Computed values

- orthorhombic ZrGeTe4 (space group Cmc21, #36), H_i, in the growth that favours it most: r²SCAN+rVV10 with HSE06 band edges formation energy for E_F in the middle of the band gap 1.48 eV
- wolframite-type gallium orthotantalate, Ta_Ga, in the growth that favours it most: r²SCAN with HSE06 band edges formation energy for E_F in the middle of the band gap -1.85 eV
- monoclinic WSrBa2O6 (space group C2/m, #12), H_i, in the growth that favours it most: r²SCAN with HSE06 band edges formation energy for E_F in the middle of the band gap 0.15 eV
- Al4C2SeS (space group I-4), C vacancy, site 2a at 0 0 0, in the growth that favours it most: r²SCAN with HSE06 band edges (remark: further charges may be stable) formation energy for E_F in the middle of the band gap 1.65 eV
- tetragonal GaInN2 (space group I-42d, #122), In_Ga, in equilibrium with the phases into which the crystal would decompose: r²SCAN with HSE06 band edges formation energy for E_F in the middle of the band gap 0.26 eV
- Cu2O3 (space group Fdd2), Cl on O's site, site 8a at 0 0 0.08, in equilibrium with the phases into which the crystal would decompose: r²SCAN with HSE06 band edges (remark: further charges may be stable) formation energy for E_F in the middle of the band gap 1.90 eV
- monoclinic Ge2SiAs3 (space group C2/m, #12), Sn_As, site 4i at 0.34 0 0.95, in the growth that favours it most: r²SCAN+rVV10 with HSE06 band edges formation energy for E_F in the middle of the band gap 0.70 eV
- gamma-trisilicon tetranitride (space group Fd-3m, #227), C_N, in the growth that favours it most: r²SCAN with HSE06 band edges formation energy for E_F in the middle of the band gap 2.41 eV
- trigonal barium calcium carbonate (space group P321, #150), F_O, site 6g at 0.18 0.65 0.18, in the growth that favours it most: r²SCAN with HSE06 band edges formation energy for E_F in the middle of the band gap 2.24 eV
- wurtzite zinc telluride (space group P63mc, #186), Sb_Te, in the growth that favours it most: r²SCAN+rVV10 with HSE06 band edges formation energy for E_F in the middle of the band gap 0.06 eV
- LaZnPO (space group P4/nmm), S on P's site, in the growth that favours it most: r²SCAN with HSE06 band edges formation energy for E_F in the middle of the band gap 0.34 eV
- RbGaCr2O8 (space group C2/m), interstitial Ga, in equilibrium with the phases into which the crystal would decompose: r²SCAN with HSE06 band edges formation energy for E_F in the middle of the band gap 3.05 eV
- monoclinic Sr2TiO9P2 (space group Cc, #9), Sr_i, in the growth that favours it most: r²SCAN with HSE06 band edges (remark: further charges may be stable) formation energy for E_F in the middle of the band gap 2.75 eV
- Ruddlesden–Popper Ti2Nd2O5S2, V_Nd, in the growth that favours it most: r²SCAN with HSE06 band edges (remark: further charges may be stable) formation energy for E_F in the middle of the band gap 2.61 eV
- double perovskite Ca2NaIO6, Cl_O, site 4e at 0.26 0.73 0.43, in equilibrium with the phases into which the crystal would decompose: r²SCAN with HSE06 band edges formation energy for E_F in the middle of the band gap 3.05 eV
- mazorite (tribasic barium phosphate), O_i, in the growth that favours it most: r²SCAN with HSE06 band edges formation energy for E_F in the middle of the band gap 2.58 eV
- orthorhombic CuBSe2 (space group Pna21, #33), Cr_Cu, in the growth that favours it most: r²SCAN with HSE06 band edges (remark: further charges may be stable) formation energy for E_F in the middle of the band gap 2.35 eV
- Na5Nd4Si4O16F (space group I-4), Nd vacancy, in the growth that favours it most: r²SCAN with HSE06 band edges (remark: further charges may be stable) formation energy for E_F in the middle of the band gap 1.87 eV
- tetragonal Cd3HgTe4 (space group P-4m2, #115), Tm_Hg, in the growth that favours it most: r²SCAN+rVV10 with HSE06 band edges formation energy for E_F in the middle of the band gap 0.89 eV
- chalcopyrite AlGaAs2, Mg_Ga, in the growth that favours it most: r²SCAN with HSE06 band edges formation energy for E_F in the middle of the band gap 0.19 eV
- Bi2(SO4)(TeO3)2 (space group C2/c), F on O's site, site 8f at 0.2 0.27 0.62, in the growth that favours it most: r²SCAN with HSE06 band edges (remark: further charges may be stable) formation energy for E_F in the middle of the band gap 0.55 eV
- monoclinic BiZnSr2P (space group P21/m, #11), V_Bi, in the growth that favours it most: r²SCAN+rVV10 with HSE06 band edges formation energy for E_F in the middle of the band gap 2.57 eV
- orthorhombic BeZnTe2 (space group Pmn21, #31), Zn_Be, in the growth that favours it most: r²SCAN+rVV10 with HSE06 band edges formation energy for E_F in the middle of the band gap 0.04 eV
- AgCuAl2Te4 (space group I-4), Ag vacancy, in the growth that favours it most: r²SCAN+rVV10 with HSE06 band edges formation energy for E_F in the middle of the band gap -0.36 eV